Computed values

At the r2SCAN meta-GGA level, a tetragonal titanium tin oxide TiSnO₄(1 0 0) slab (No. 109) (top layer O, then TiSnO₂) shows a theoretical surface electronic gap of 1.91 eV.
At the r²SCAN+rVV10 level, tetragonal intermetallic LiZrPdAl (No. 131) shows a near-Fermi-level density of states (DOS, window half-width ≈ 0.4 eV) of 0.433 states/eV per atom.
At the r2SCAN meta-GGA level, tetragonal intermetallic La₂MgCoSn (No. 123) shows a distance between the nearest magnesium and cobalt atoms of 2.51 Å, a distance between the nearest lanthanum and cobalt atoms of 2.57 Å and a distance between the nearest lanthanum and tin atoms of 3.60 Å.
According to r²SCAN+rVV10, tetragonal copper gallium aluminum telluride Cu₂GaAlTe₄ (No. 121) has a distance between the nearest copper and tellurium atoms of 2.55 Å, a distance between the nearest aluminum and tellurium atoms of 2.64 Å and a distance between the nearest gallium and tellurium atoms of 2.65 Å.
At the r2SCAN meta-GGA level, tetragonal intermetallic MnCoAl₂ (No. 139) shows a maximum magnetic moment on an individual atom of 3.12 Bohr magnetons, a saturation magnetization of 0.00 T, an abs((N_↑ − N_↓)/(N_↑ + N_↓)) at EF of 0.00 % and a min(E_non-FM) − EFM of -50 meV per magnetic atom.
At the r²SCAN with HSE06 band edges level, a phosphorus self-interstitial in CuPt-ordered Ga₂AsP (No. 160) shows a trap level Et − Ev (+1/0) of 0.66 eV, a trap depth Ec − Et (+1/0) of 1.19 eV, a trap level Et − Ev (0/-1) of 1.02 eV and a trap depth Ec − Et (0/-1) of 0.83 eV.
According to r2SCAN meta-GGA, monoclinic intermetallic BaPdGa (No. 12) has a zz component of the Ba electric-field-gradient tensor in its principal axis system of -5.56 ×10²¹ V/m², a ηQ(Ba) of 0.64, a Ba NQCC (absolute value) of 31.7 MHz, a highest zero-field quadrupole resonance frequency of the Ba nuclei of 16.9 MHz, a zz component of the Pd electric-field-gradient tensor in its principal axis system of 10.2 ×10²¹ V/m² and a ηQ(Pd) of 0.19.
According to PET-OMat-S (machine-learned potential), tetragonal barium cobalt potassium nitride Ba₂CoKN (No. 123) has a bulk modulus K of 36 GPa.